DFT results

IrNi [No. 166] was studied in r2SCAN, where its unscreened plasma energy of free electrons equals 6.36 eV, its least unscreened plasma energy over polarisations equals 5.41 eV, its plasmonic quality −ε1/ε2 at 633 nm equals 0.77, its sunlight absorbed by an opaque piece equals 22 %, its daylight through a 10 nm film equals 13 % and its width of hyperbolic range equals 0.00 eV. Zr5Fe4Ag [P4/mmm] was studied in r2SCAN, where its unscreened plasma energy of free electrons equals 3.28 eV, its least unscreened plasma energy over polarisations equals 1.96 eV, its lowest plasmon equals 14.39 eV, its sunlight absorbed by an opaque piece equals 42 %, its daylight through a 10 nm film equals 22 % and its width of hyperbolic range equals 0.00 eV. Within r2SCAN, Cu2SF [No. 166] is found to have a unscreened plasma energy of free electrons of 3.29 eV, a least unscreened plasma energy over polarisations of 2.32 eV, a lowest plasmon of 1.79 eV, a width of clear window above plasmon of 0.24 eV, a sunlight absorbed by an opaque piece of 59 % and a daylight through a 10 nm film of 70 %. ZnRhRuTi [No. 99] was studied in r2SCAN, where its unscreened plasma energy of free electrons equals 4.62 eV, its least unscreened plasma energy over polarisations equals 4.41 eV, its lowest plasmon equals 12.78 eV, its sunlight absorbed by an opaque piece equals 44 %, its daylight through a 10 nm film equals 17 % and its width of hyperbolic range equals 0.00 eV. Within r2SCAN+rVV10, Ba2AgTe [Cmcm] is found to have a unscreened plasma energy of free electrons of 2.37 eV, a least unscreened plasma energy over polarisations of 0.82 eV, a lowest plasmon of 10.06 eV, a sunlight absorbed by an opaque piece of 68 %, a daylight through a 10 nm film of 67 % and a width of hyperbolic range of 0.25 eV. Within r2SCAN, Rh2MnSc [No. 123] is found to have a unscreened plasma energy of free electrons of 4.92 eV, a lowest plasmon of 10.00 eV, a plasmonic quality −ε1/ε2 at 633 nm of 0.10, a sunlight absorbed by an opaque piece of 44 %, a daylight through a 10 nm film of 31 % and a width of hyperbolic range of 0.00 eV. La2Mg4PdAu [Amm2] was studied in r2SCAN, where its unscreened plasma energy of free electrons equals 3.19 eV, its least unscreened plasma energy over polarisations equals 2.66 eV, its lowest plasmon equals 10.93 eV, its plasmonic quality −ε1/ε2 at 633 nm equals 0.42, its sunlight absorbed by an opaque piece equals 37 % and its daylight through a 10 nm film equals 25 %. Within r2SCAN, Zn2Ag4MgLa [No. 166] is found to have a unscreened plasma energy of free electrons of 5.39 eV, a least unscreened plasma energy over polarisations of 4.02 eV, a lowest plasmon of 9.06 eV, a plasmonic quality −ε1/ε2 at 633 nm of 1.2, a sunlight absorbed by an opaque piece of 26 % and a daylight through a 10 nm film of 37 %. SnFeMn6N2 [No. 123] was studied in r2SCAN, where its unscreened plasma energy of free electrons equals 3.12 eV, its least unscreened plasma energy over polarisations equals 3.01 eV, its lowest plasmon equals 15.20 eV, its sunlight absorbed by an opaque piece equals 48 %, its daylight through a 10 nm film equals 29 % and its width of hyperbolic range equals 0.00 eV.